Computed values

crystal & functional & remark & n at 1550 nm \\
\hline
a-As8Te27Se65 & r²SCAN with HSE06's shift & a learned potential made the glass & 3.374 \\
amorphous Sb20Te66Se14 & r²SCAN with HSE06's shift & - & 4.729 \\
a-Ge8As5Se71S16 & r²SCAN with HSE06's shift & a learned potential made the glass & 2.512 \\
amorphous As21In17Se56S6 & r²SCAN with HSE06's shift & a learned potential made the glass & 2.815 \\
a-Ge8Si37Se55 & r²SCAN with HSE06's shift & a learned potential made the glass & 2.500 \\
amorphous As19P15Sb10Te56 & r²SCAN with HSE06's shift & a learned potential made the glass & 4.683 \\
a-Ge5As23Se72 & r²SCAN with HSE06's shift & a learned potential made the glass & 2.698 \\
amorphous Ge25Sb7Se68 & r²SCAN with HSE06's shift & a learned potential made the glass & 2.589 \\